Crystal & Symmetry & Method & Result \\
\hline
Ga$_{4}$YLa$_{2}$Cl & I4/mcm & DFT-PBE & unit cell volume 734.4 Å³; number of atoms in the cell 32 \\
CdNa$_{2}$SiSe$_{4}$ & I$\bar{4}$2m & DFT (r2SCAN) & volume of the conventional unit cell (Z = 2) 446.9 Å³; volume per atom 27.93 Å³ \\
VTaAl$_{2}$O$_{8}$ & Cm & PET-OMat-S (machine-learned potential) & cell volume (Z = 2) 278.6 Å³ \\
Np$_{2}$MnRb$_{2}$S$_{6}$ & C2/m & r2SCAN+rVV10 & cell volume V 622.2 Å³; number of atoms in the cell 22 \\
Sc6ZnTe2 & P-62m & DFT (r2SCAN) & unit cell volume 200.8 Å³; number of atoms in the cell 9 \\
rock-salt BaTe & Fm-3m & PET-MAD-S 1.6 (machine-learned potential) & cell volume (8 atoms) 349.5 Å³; volume per atom 43.68 Å³ \\
K$_{3}$LaP$_{2}$O$_{8}$ & P2$_{1}$/m & DFT (r2SCAN) & volume of the conventional unit cell (28 atoms) 409.1 Å³; volume per atom 14.61 Å³ \\
CdK$_{2}$I$_{2}$F$_{2}$ & I4/mmm & DFT (LDA) & unit cell volume (14 atoms) 342.4 Å³; volume per atom 24.46 Å³ \\
TaSe$_{2}$F & Imma & SevenNet-0 (machine-learned potential) & cell volume V 420.5 Å³; number of atoms in the cell 16 \\
ZnHgSSe & R3m & DFT (LDA) & conventional cell volume (hexagonal axes) 268.7 Å³; number of formula units Z 3 \\
Zr$_{2}$Si & I4/mcm & CHGNet 0.3.0 (machine-learned potential) & unit cell volume 235.6 Å³; number of formula units Z 4 \\
ScCsO$_{2}$ & P6$_{3}$/mmc & DFT (r2SCAN) & unit cell volume (Z = 2) 130.1 Å³ \\